Calculated properties

orthorhombic Cu2Ca2Si3 [Cmcm] / r2SCAN / unscreened plasma energy of the conduction electrons 3.68 eV / smallest eigenvalue of the unscreened plasma frequency tensor 2.86 eV / lowest plasmon energy ħω_pl 15.12 eV / αs (opaque sample) 53 % / visible light transmission (VLT) through a 10 nm film 31 % / width of the photon-energy range with hyperbolic dispersion 0.00 eV
orthorhombic PtZrHf [Fmmm] / r2SCAN / unscreened plasma energy of the conduction electrons 2.93 eV / smallest eigenvalue of the unscreened plasma frequency tensor 2.78 eV / lowest plasmon energy ħω_pl 15.68 eV / −ε1/ε2 at 633 nm 0.17 / αs (opaque sample) 39 % / visible light transmission (VLT) through a 10 nm film 24 %
HfV4Mo5 [P4/mmm] / r2SCAN / unscreened plasma energy of the conduction electrons 6.34 eV / smallest eigenvalue of the unscreened plasma frequency tensor 4.82 eV / lowest plasmon energy ħω_pl 10.97 eV / −ε1/ε2 at 633 nm 0.10 / αs (opaque sample) 33 % / visible light transmission (VLT) through a 10 nm film 16 %
cubic ZnCuRhTi [F-43m] / r2SCAN / unscreened plasma energy of the conduction electrons 4.38 eV / lowest plasmon energy ħω_pl 14.27 eV / αs (opaque sample) 44 % / visible light transmission (VLT) through a 10 nm film 23 % / mean interband ε″ (800–2500 nm) 29